When Ag1 Ba1 Te3 Y1 [Cmcm, #63] is calculated with HSE06, the theoretical band gap is 1.36 eV.